Simulation summary

Task: estimate the DFT-PBEsol result for NiHfSi3 (Cmmm, #65).
Answer: ΔE_f -0.62 eV atom⁻¹

Q: What does DFT-r2SCAN give for Zn2Pt2Hf (Fddd, #70)?
A: The ΔE_f is -0.77 eV atom⁻¹.

Task: estimate the DFT-r2SCAN result for CuYGe (P6_3mc, #186) (remark: doubtful).
Answer: ΔE_f -0.78 eV atom⁻¹

Q: What does r2SCAN+rVV10 give for Al2GeSiTe6 (R3, #146)?
A: The ΔE_f is -0.31 eV atom⁻¹.